Task: estimate the r2SCAN+U with independent particles and r2SCAN+U's gap, at long wavelengths result for fresnoite-type K2V3O8 (gap: own, wavelength: 589, thickness: 100).
Answer: static refractive index in the independent-particle approximation 2.02 and independent-particle birefringence Δn in the long-wavelength limit 0.012